{"compound": "tetragonal Cu15ZnAl4", "space_group": "P4/mmm, #123", "method": "r2SCAN", "remark": "metallic, and in good metals electrons carry most of the heat", "Pugh's ductility index (B/G)": 3.10, "longitudinal acoustic velocity [km/s]": 5.26, "shear sound velocity [km/s]": 2.50, "average speed of sound [km/s]": 2.81, "Debye temperature TD [K]": 365, "minimum lattice contribution to the thermal conductivity [W/m-K]": 1.1}
{"compound": "orthorhombic Ba3Sr2Pt", "space_group": "Immm, #71", "method": "r2SCAN", "remark": "metallic, and in good metals electrons carry most of the heat", "Pugh's ductility index (B/G)": 1.74, "longitudinal acoustic velocity [km/s]": 2.41, "shear sound velocity [km/s]": 1.38, "average speed of sound [km/s]": 1.53, "Debye temperature TD [K]": 121, "minimum lattice contribution to the thermal conductivity [W/m-K]": 0.20}
{"compound": "cubic CrAsTe", "space_group": "P213, #198", "method": "r2SCAN", "Pugh's ductility index (B/G)": 1.39, "longitudinal acoustic velocity [km/s]": 4.82, "shear sound velocity [km/s]": 2.92, "average speed of sound [km/s]": 3.22, "Debye temperature TD [K]": 344, "minimum lattice contribution to the thermal conductivity [W/m-K]": 0.76}
{"compound": "monoclinic Ti8VBi2", "space_group": "C2/m, #12", "method": "r2SCAN", "remark": "metallic, and in good metals electrons carry most of the heat", "Pugh's ductility index (B/G)": 1.99, "longitudinal acoustic velocity [km/s]": 4.77, "shear sound velocity [km/s]": 2.62, "average speed of sound [km/s]": 2.92, "Debye temperature TD [K]": 329, "minimum lattice contribution to the thermal conductivity [W/m-K]": 0.80}